At the r²SCAN level, Sn₂PtIrLa in No. 129 shows an average La Bader charge of 1.66 e, an average Ir Bader charge of -1.56 e, an average Pt Bader charge of -1.09 e and an average Sn Bader charge of 0.50 e.
At the r²SCAN+rVV10 level, Ga₂NaCsCl₈ in No. 148 shows an average Cs Bader charge of 0.89 e, an average Na Bader charge of 0.89 e, an average Ga Bader charge of 1.65 e and an average Cl Bader charge of -0.64 e.
According to r²SCAN+rVV10, TaNi2TeSe in Pnma has an average Ni Bader charge of -0.38 e, an average Ta Bader charge of 1.51 e, an average Te Bader charge of -0.09 e and an average Se Bader charge of -0.67 e.
At the r²SCAN level, Sc4SbAsSe2 in P2/m shows an average Sc Bader charge of 1.62 e, an average Sb Bader charge of -1.63 e, an average As Bader charge of -1.84 e and an average Se Bader charge of -1.49 e.
According to r²SCAN, Nb₃GeB in No. 63 has an average Nb Bader charge of 0.98 e, an average Ge Bader charge of -1.31 e and an average B Bader charge of -1.63 e.
According to r²SCAN+rVV10, CaHgBr2 in R-3m has an average Ca Bader charge of 1.55 e, an average Hg Bader charge of 0.01 e and an average Br Bader charge of -0.78 e.
At the r²SCAN+rVV10 level, Pb₂TlBr₅ in No. 140 shows an average Tl Bader charge of 0.73 e, an average Pb Bader charge of 1.19 e and an average Br Bader charge of -0.62 e.
According to r²SCAN, Y3MgNi14 in R3m has an average Y Bader charge of 1.67 e, an average Mg Bader charge of 1.56 e and an average Ni Bader charge of -0.47 e.
According to r²SCAN, In2Al in I4/mcm has an average In Bader charge of -0.07 e and an average Al Bader charge of 0.15 e.
According to r²SCAN, L10 GaTi in No. 123 has an average Ti Bader charge of 0.95 e and an average Ga Bader charge of -0.95 e.
At the r²SCAN level, MnNbB in No. 51 shows an average Nb Bader charge of 1.18 e, an average Mn Bader charge of 0.04 e and an average B Bader charge of -1.22 e.
According to r²SCAN+U, V4OF11 in C2 has an average V Bader charge of 2.20 e, an average O Bader charge of -0.91 e and an average F Bader charge of -0.72 e.
According to r²SCAN, Ni₂SrP₂ in No. 139 has an average Sr Bader charge of 1.43 e, an average Ni Bader charge of 0.09 e and an average P Bader charge of -0.80 e.
According to r²SCAN, ZnAg₂MgSr₂ in No. 72 has an average Sr Bader charge of 1.29 e, an average Mg Bader charge of 1.27 e, an average Ag Bader charge of -1.81 e and an average Zn Bader charge of -0.23 e.
According to r²SCAN, AuPdBi₂O₆ in No. 14 has an average Bi Bader charge of 1.95 e, an average Pd Bader charge of 1.31 e, an average Au Bader charge of 1.08 e and an average O Bader charge of -1.05 e.
According to r²SCAN, AuS in No. 15 has an average Au Bader charge of 0.32 e and an average S Bader charge of -0.32 e.